Calculated properties

Calculations on As2Te2S (P-1) with r2SCAN + spin-orbit coupling (remark: The undoped crystal's own electrons and holes change the coefficient by 10 μV/K or more up to 10¹⁹ per cm³ at 600 K and up to 10²⁰ at 900 K, and the second set's often at heavier doping and lower temperature too. Those values, of which some even have their sign reversed, hang on the gap, and on giving electrons and holes the same relaxation time. r2SCAN usually makes a gap too narrow. HSE06 gives these bands a gap of 0.74 eV) yield an undoped electrical conductivity over relaxation time at 300 K of 0.00063 ×10¹⁸ per Ω m s, an undoped electrical conductivity over relaxation time at 600 K of 0.12 ×10¹⁸ per Ω m s and an undoped electrical conductivity over relaxation time at 900 K of 0.91 ×10¹⁸ per Ω m s.

With OFR2, we obtain for trigonal Sb2NaTe4 (P3m1) an average DOS within approximately ±0.2 eV of the Fermi level of 0.478 states/eV per atom.

Calculations on hexagonal RhPtZn4Ge2 (P-6m2) with r²SCAN yield a Fermi-level density of states g(EF) in the presence of SOC of 0.19 per eV per atom.

Calculations on monoclinic Ca2N2F (C2/c) with PBEsol (remark: without LO-TO splitting) yield a highest phonon wavenumber at q = 0 (without LO–TO splitting) of 1270 cm-1.

With r²SCAN, we obtain for BaIr2GeSi (P4/nmm) a ΔHf of -0.8 eV atom⁻¹.

Calculations on triclinic C15H9Cl2NO3 (P-1) with r2SCAN+rVV10 yield an E above hull of 398 meV/atom, a cohesive energy of 5.17 eV atom⁻¹ and a mass per unit volume of 1.69 g/cm^3.

Calculations on triclinic C10H4Cl5NO2S (P-1) (under uniaxial strain of -1% in the [001] direction) with rev-vdW-DF2 yield a strain energy of 0.063 meV/atom and a uniaxial tensile stress (negative in compression) of -0.126 GPa.

With r2SCAN with HSE06 band edges, we obtain for S incorporated on the N sublattice in orthorhombic Ba2Si5N8 (Pmn2_1) (2a site (0, 0.8, 0.84), most favorable growth conditions for the defect) (remark: further charges may be stable) an E_form (EF at midgap) of 3.85 eV.

With r2SCAN + spin-orbit coupling, we obtain for B2 ScIr (Pm-3m) (remark: The undoped crystal's own electrons and holes change the coefficient by 10 μV/K or more up to 10²⁰ per cm³ at 300 K, up to 10²¹ at 600 K and up to 10²¹ at 900 K, and the second set's often at heavier doping and lower temperature too. Those values, of which some even have their sign reversed, hang on the overlap, and on giving electrons and holes the same relaxation time. HSE06 gives these bands no gap) a thermoelectric power of the undoped crystal at 300 K with density-of-states scattering of 30 uV/K, a thermoelectric power of the undoped crystal at 600 K with density-of-states scattering of 51 uV/K and a thermoelectric power of the undoped crystal at 900 K with density-of-states scattering of 58 uV/K.

With r2SCAN+rVV10, we obtain for CdBi2O4 (C2/m) a theoretical lowest direct bandgap of 2.321 eV.

Calculations on monoclinic Y2Cr4Al3C3 (C2/c) with r²SCAN yield a compression modulus of 126 GPa.

With r²SCAN, we obtain for the XPS O 1s signal of tetragonal Ba2BiCoO6 (I4/mmm) (reference: IrO2, in space group 136) an initial-state core-level shift of -2.36 eV.

With r²SCAN, we obtain for BaSr3Sn2 (Pmc21) a DOS effective mass md* of the conduction band of 0.28 m0, an effective conduction band density of states (300 K) of 3.7e+18 cm^-3, an E_CB2 − E_CB1 of 0.64 eV, a hole effective mass mh* of 0.41 m0, a m*_DOS,h of 0.78 m0 and a NV (300 K) of 1.7e+19 cm^-3.

With r2SCAN shifted to the HSE06 gap, we obtain for monoclinic La2HgOsO8 (C2/m) a refractive index in the long-wavelength limit of 2.59, an ε∞ of 6.71, an index of refraction at 589 nm of 3.17, a birefringence Δn at long wavelengths of 0.261, an optical anisotropy Δn (589 nm) of 0.434 and a photon energy at which the direct absorption coefficient reaches 1 μm⁻¹ of 2.21 eV.

With HSE06 + spin-orbit coupling, we obtain for electrons in BiSbTe2S (R3m) a max. power factor/τ (Seebeck magnitude ≥ 100 μV/K, T = 600 K) of 6.3 ×10¹⁰ W/(m K² s) and a max. power factor/τ (Seebeck magnitude ≥ 100 μV/K, T = 900 K) of 14 ×10¹⁰ W/(m K² s).

Calculations on monoclinic Sr3B6O11F2 (P2_1) with r2SCAN with HSE06 band edges (remark: only lower bounds) yield a p-type Fermi-level pinning energy relative to the valence band maximum of 1.60 eV and an n-type doping limit (E_CBM − EF) of 1.59 eV.

Calculations on Al5AsSb4 (I-4m2) with PBEsol yield an electron effective mass of 0.16 m0.

Calculations on the (101) surface of Mg3Pd4Ga (I4/mmm) (ending in half a plane of Pd over Ga and, on the other side, ending in half a plane of Pd over Mg, Pd and Mg) with r²SCAN yield a mean E_surf of 1.36 J m-2 and an average isotropic surface stress (positive = tensile) of 1.3 N/m.

With r²SCAN, we obtain for rhombohedral Sr6YGa(BO3)6 (R-3) a frequency of the strongest Raman-active phonon of 945 cm-1, an area percentage of the strongest Raman peak of 17, a Raman scattering efficiency S of the strongest mode of 16 ×10⁻⁹ per cm per sr, a total Raman scattering efficiency of 97 ×10⁻⁹ per cm per sr and an average ion-clamped dielectric constant of 3.06.

Calculations on tetragonal Sc3Ru2Au (P4/mmm) with r²SCAN yield a NN Sc–Ru separation of 2.73 Å and a NN Sc–Au separation of 2.91 Å.

Calculations on monoclinic Y3AmS6 (P2_1/m) with r²SCAN yield a magnitude of the spin contribution to the americium magnetic moment in the presence of SOC of 5.72 Bohr magnetons and a net spin moment μS from a spin-orbit calculation of 5.84 μB per formula unit.

Calculations on tetragonal V5Mo4Ni (P4/mmm) with r²SCAN yield an absorption cross section per unit volume of a small sphere in water from 400 to 700 nm of 10 μm²/μm³ and an absorption cross section per unit volume of a small sphere in water from 700 to 1350 nm of 3.5 μm²/μm³.

With r²SCAN, we obtain for tetragonal Pd6ZnSi (I4/mmm) a mean Pd Bader volume of 15.6 Å^3, a mean Zn Bader volume of 9.6 Å^3 and a mean Si Bader volume of 10.7 Å^3.

With r2SCAN with HSE06 band edges, we obtain for interstitial Pb in PbB4O7 (Pmn21) (in the growth that favours it most) (remark: further charges may be stable) a formation energy E_f of the defect with charge +2 for a Fermi level at the top of the valence band of 2.02 eV, a formation energy E_f of the defect with charge +1 for a Fermi level at the top of the valence band of 5.61 eV and a formation energy E_f of the defect with charge 0 for a Fermi level at the top of the valence band of 9.62 eV.

With r²SCAN, we obtain for tetragonal Zn3Al2Cr12Se24 (I-4m2) an atomic volume of 21 Å3/atom.

Calculations on orthorhombic Sr2Al3Si4 (Cmce) with r²SCAN yield a λ at the reflectance dip of 490 nm and a reflectance at the dip of 58 %.

With PBEsol, we obtain for the (001) face of wolframite InNbO4 (film 7.7 angstroms in thickness) a specific surface energy of 1.3 J m-2.

Calculations on interstitial H in black P (Cmce) with HSE06 (remark: further charges may be stable) yield a charge-state transition level (+/-) referenced to the VBM of 0.39 eV.

With r²SCAN, we obtain for tetragonal Sr2Ir4Ga3Sn (P-4m2) a ΔHf of -0.6 eV atom⁻¹.

With r2SCAN+rVV10, we obtain for a random alloy of Pb0.5Mn0.5S (Fm-3m) (remark: The cell didn't keep the structure that is given, since its atoms lie 0.36 Å (rms) from their sites, so its values are those of a distorted form) an atomic volume of 22 Å3/atom.

With r²SCAN, we obtain for B on Si's site next to Be on Si's site in 4H-SiC (P63mc) an acceptor ionization energy (0/-) of 0.09 eV, a charge-state transition level (-/2-) referenced to the VBM of 0.85 eV and a charge-state transition level (2-/3-) referenced to the VBM of 1.68 eV.

With r2SCAN+rVV10 with HSE06 band edges, we obtain for the P2_1/c Ba3P14(10-1)/Pmn2_1 Cu2CdSiS4(110) interface, coincidence cell 2 a ΔEv (film relative to the substrate) of -0.453 eV and a ΔEc (film relative to the substrate) of -0.376 eV.